Calculated properties

1. YScOsO6 (P-31c): r2SCAN local magnetic moment on Os 0.93 Bohr magnetons, local magnetic moment on O 0.07 Bohr magnetons
2. Fe3CoPtNi7 (Pmmm), +1% biaxial strain in the (001) plane, other dimensions held: r2SCAN magnetic moment 1.4 μB/atom
3. cubic Ba<sub>2</sub>YbReO<sub>6</sub> (Fm-3m), (111) surface plane, terminated by a half-occupied layer of Yb, with BaO<sub>3</sub> beneath: r2SCAN work function Φ 2.3 eV
4. monoclinic YAuSnTe<sub>3</sub> (P2<sub>1</sub>/m): r2SCAN+rVV10 Bader volume averaged over Y sites 15.8 Å³, Bader volume averaged over Au sites 25.1 Å³, Bader volume averaged over Sn sites 25.8 Å³, Bader volume averaged over Te sites 37.5 Å³